First-principles data

Crystal  Symmetry  Theory  Lattice vibrational free energy at 50 K [meV atom⁻¹]  Lattice vibrational free energy at 100 K [meV atom⁻¹]  Lattice vibrational free energy at 200 K [meV atom⁻¹]  Lattice vibrational free energy at 298 K [meV atom⁻¹]  Lattice vibrational free energy at 600 K [meV atom⁻¹]  Lattice vibrational free energy at 1000 K [meV atom⁻¹]
PbGa2O4  #40  r²SCAN  61  58  45  24  -78  -269